Crystal  Space group  Theory  Bulk modulus [GPa]
Sc3SiN  Pm-3m  DFT-PBE  118
ordered Ba0.75Sr0.25Cl2  Pm-3m  DFT-PBEsol  35